First-principles data

Within r2SCAN meta-GGA, tetragonal TiAg3Zn12 in P4/mmm is found to have a permittivity at 633 nm (ε1) of -17 and a permittivity at 633 nm (ε2) of 33.
orthorhombic ordered PdSn0.5Ge0.5 in Pmn21 was studied in r2SCAN meta-GGA, where its permittivity at 633 nm (ε1) equals -1.1 and its permittivity at 633 nm (ε2) equals 26.
hexagonal Hf2Ta2Al3 in P6/mmm was studied in r2SCAN meta-GGA, where its permittivity at 633 nm (ε1) equals -4.3 and its permittivity at 633 nm (ε2) equals 30.
orthorhombic BaNiSi2 in Pmmn was studied in r2SCAN meta-GGA, where its permittivity at 633 nm (ε1) equals 5.8 and its permittivity at 633 nm (ε2) equals 14.
Within r2SCAN meta-GGA, tetragonal Ca3Pd12Bi in P4/mmm is found to have a permittivity at 633 nm (ε1) of -1.8 and a permittivity at 633 nm (ε2) of 23.
BaAgAuGa2 in Imm2 was studied in r2SCAN meta-GGA, where its permittivity at 633 nm (ε1) equals -13 and its permittivity at 633 nm (ε2) equals 23.
Zr3Ti in P63/mmc was studied in r2SCAN meta-GGA, where its permittivity at 633 nm (ε1) equals -2.3 and its permittivity at 633 nm (ε2) equals 31.
tetragonal Tb2Mg in I4/mmm was studied in r2SCAN meta-GGA, where its permittivity at 633 nm (ε1) equals 1.2 and its permittivity at 633 nm (ε2) equals 20.